Simulation summary

[r²SCAN] Sc6NiSi2 (P-62m): wavelength (dip in reflectance) = 620 nm, reflectance (dip in reflectance) = 38 %
[LDA] bismuth-I, biaxially strained by +0.8% in the (11-20) plane: density of states within about 0.2 eV of the Fermi level = 0.098 states/eV per atom
[SCAN] Na2MnGe2Se6 (I4/mcm, no. 140): spin moment of Mn = 4.30 μB
[r2SCAN+rVV10] pyrite-type RuTe2(111) covered by trigonal CaCd2As2(0001): work of separation = 1.14 J/m², shortest distance across = 2.73 Å, interface dipole = -0.99 eV
[r2SCAN with hybrid band edges] amorphous B0.6Y0.4O1.5 on 4H-SiC (remark: a learned potential made the glass): hole barrier = 2.805 eV
[r²SCAN] SrAlSn3 (I4mm, no. 107): interband ε2 (3 eV) = 19, interband ε2 (5 eV) = 4.7
[r²SCAN] MgZn6Al2 (Immm, no. 71): absorption of a small sphere in water (400 to 700 nm) = 5.6 μm²/μm³, absorption of a small sphere in water (700 to 1350 nm) = 1.6 μm²/μm³
[r²SCAN] RbY(SeO4)2 (P-3m1, no. 164): electrons per atom (filled shells, O 2p) = 4.9, band centre from the valence band top (filled shells, O 2p) = -1.91 eV
[r²SCAN] Co5Al3 (Cmmm, no. 65): net moment = 0.75 μB per atom
[r2SCAN+rVV10 with HSE06 band edges] Zn3BeTe4 (I-42m), Zn on Te's site, in the growth that favours it most: formation energy with Fermi level at valence band top (charge -4) = 12.68 eV
[r²SCAN] Nb3Mn2Co7 (R-3m, no. 166): energy of formation = -0.01 eV per atom
[r2SCAN with spin–orbit coupling] Cu2P7 (C2/m, no. 12), p-type carriers (remark: The undoped crystal's own electrons and holes change the coefficient by 10 μV/K or more up to 10¹⁸ per cm³ at 900 K, and the second set's often at heavier doping and lower temperature too. Those values hang on the gap, and on giving electrons and holes the same relaxation time. r2SCAN usually makes a gap too narrow): Seebeck coefficient at 600 K (doping 1e+18 per cm³) = 527 μV/K, Seebeck coefficient at 600 K (doping 1e+19 per cm³) = 332 μV/K, Seebeck coefficient at 600 K (doping 1e+20 per cm³) = 162 μV/K, Seebeck coefficient at 600 K (doping 1e+21 per cm³) = 70 μV/K
[r2SCAN+rVV10] GaSbO3 (R-3): nearest neighbours (Ga–O) = 1.97 Å, nearest neighbours (Sb–O) = 1.98 Å
[r²SCAN] V3Fe4Ga (R-3m, no. 166): resistivity times mean free path along worst axis = 13.4 ×10⁻¹⁶ Ω m², spin polarisation of current = 27 %
[r²SCAN] Co2PdCu2 (C2/m, no. 12): net moment = 0.76 μB per atom
[PBEsol] VRhSb (F-43m, no. 216) (remark: without LO-TO splitting): top optical phonon = 226 cm⁻¹
[PBEsol] Co3Mn (P-6m2, no. 187), same cell size and shape as Co3Pt: mean distance to the nearest neighbour = 2.498 Å, mean distance from the Mn site to its 12 nearest neighbours = 2.588 Å
[r2SCAN+rVV10] K2TeCl5 (Cmcm, no. 63): energy of formation = -1.45 eV per atom
[MS0] ordered In0.5Al0.5Sb (P-4m2, no. 115), biaxially strained by +0.8% in the (001) plane: theoretical band gap = 0.77 eV
[LDA] HfGeO4 (I-4m2): mean electron mass = 0.51 electron masses
[r²SCAN] Ti3Cu2Ga4 (C2/m, no. 12): permittivity at 633 nm (ε1) = 2.1, permittivity at 633 nm (ε2) = 16
[r2SCAN+rVV10] LaZrSe3 (Cmcm): states at the Fermi level per eV per atom of its element (La 5d) = 0.22, states at the Fermi level per eV per atom of its element (La 4f) = 0.12, states at the Fermi level per eV per atom of its element (Zr 4d) = 1.11, states at the Fermi level per eV per atom of its element (Se 4p) = 0.052
[HSE06] Sr4RhTaO8 (Cmmm, no. 65), Rh_{Ta} (remark: further charges may be stable): transition level above valence band (0/-1) = 0.48 eV, transition level below conduction band (0/-1) = 3.02 eV, transition level above valence band (-1/-2) = 1.15 eV, transition level below conduction band (-1/-2) = 2.34 eV, transition level above valence band (-2/-3) = 3.33 eV, transition level below conduction band (-2/-3) = 0.17 eV
[r2SCAN+rVV10] monoclinic La2Si2O7(011) covered by trigonal Ta2C(0001) (remark: this method failed a lab check: work of separation): work of separation = 1.03 J/m²
[r²SCAN] Ba2BN2F (Pnma), at 300 K: cubic forces at classical thermal displacements percent of harmonic = 19
[r²SCAN] titanium aluminum carbide 312 (P63/mmc, no. 194): plasma frequency = 3.27 eV, rms Fermi velocity = 4.21 ×10⁵ m/s, resistivity times mean free path = 20.3 ×10⁻¹⁶ Ω m², lowest plasma frequency = 1.67 eV, highest plasma frequency = 3.83 eV, resistivity times mean free path along best axis = 15.1 ×10⁻¹⁶ Ω m²
[r²SCAN] FeNiRh (I4mm): mean Bader basin volume (Fe) = 10.1 Å³, mean Bader basin volume (Ni) = 11.6 Å³, mean Bader basin volume (Rh) = 15.8 Å³
[PBEsol+D3(BJ)] SrBe2PAs (I4mm): theoretical band gap = 0.49 eV
[r²SCAN] Sc4TiGe3 (P-31m, no. 162), (0001) slab: work function = 2.99 eV
[r2SCAN+rVV10] cubic CaTe(100) covered by tetragonal WSi2(001) (remark: this method failed a lab check: work of separation): work of separation = 1.01 J/m²
[r2SCAN+rVV10] CdGa2Te2Se2 (C2, no. 5): bulk over shear modulus = 1.89, longitudinal sound speed = 3.40 km/s, transverse sound speed = 1.90 km/s, mean sound speed = 2.11 km/s, Debye temperature = 205 K, minimum lattice thermal conductivity = 0.43 W/(m K)
[r2SCAN+rVV10] C16H20Fe4MoN4O20 (I-42m, no. 121): mean Bader basin volume (N) = 10.4 Å³, mean Bader basin volume (H) = 5.2 Å³, mean Bader basin volume (Fe) = 8.6 Å³, mean Bader basin volume (Mo) = 11.7 Å³, mean Bader basin volume (C) = 6.7 Å³, mean Bader basin volume (O) = 15.8 Å³